DFT results

crystal; space group; functional; result
CrFeSi; F-43m, cubic; r2SCAN; "conventional cell volume 149.8 Å³; number of formula units Z 4; volume per atom 12.48 Å³"
BaCaMnH7; P-421m; PBEsol; "conventional cell volume 214.4 Å³; number of atoms in the cell 20"
MgB12C2; Imma; r2SCAN; "conventional cell volume 435.0 Å³; number of atoms in the cell 60"
Sr4CaO5; I4/m, tetragonal; r2SCAN; "conventional cell volume 332.1 Å³; number of formula units Z 2; volume per atom 16.60 Å³"